Computed values

formula & space group & system & method & result \\
\hline
BiPtO4 & #166 & - & r²SCAN+rVV10 & E_form -0.64 eV atom⁻¹ \\
Rh4Ni2AlIn5 & #139 & using the Co4Ni2AlIn5 cell parameters & r2SCAN & softest optical mode frequency at q = 0 (negative if unstable) 96.84 1/cm \\